Calculated properties

Compound; Space group; System; Method; Remark; Result
SbI5; P-1, #2; at 6 GPa; DFT-LDA; -; DOS within ~0.4 eV of E_F 0.691 states/eV per atom
D03 Fe3Ga; -; Zr_Fe (next to 8 Fe), substitution level 1/24; DFT (PBEsol); -; "DOS within ~0.4 eV of E_F 1.031 states/eV per atom; degree of spin polarisation around E_F -21.53 %; total magnetic moment per cell 41.52 Bohr magnetons; maximum local spin moment 2.457 Bohr magnetons"
FeMn3PtNi4; Imm2, #44; -; DFT (PBEsol); not the ground state; "DOS within ~0.4 eV of E_F 1.266 states/eV per atom; degree of spin polarisation around E_F 15.54 %; G_H 83.86 GPa; Hill Young's modulus E_H 213.8 GPa; maximum zone-centre vibrational frequency of the computational cell 285.1 1/cm; maximum local spin moment 3.124 Bohr magnetons"
Hf2AlSi2; C2/m, #12; -; vdW-DF-cx; -; DOS within ~0.4 eV of E_F 0.407 states/eV per atom
Ti2TaRu4Al; R3m, #160; V_Ta^{0}, calculated in a cell of 32 atoms; vdW-DF-cx; -; DOS within ~0.4 eV of E_F 0.515 states/eV per atom
hexagonal close-packed aluminium; -; -; WC; -; DOS within ~0.4 eV of E_F 0.420 states/eV per atom
niobium diboride; P63/mmc, #194; -; DFT (PBEsol); -; DOS within ~0.4 eV of E_F 0.130 states/eV per atom
CrMnAl; I4mm, #107; Fe_Cr, substitution level 1/9; MGGAC; -; DOS within ~0.4 eV of E_F 0.669 states/eV per atom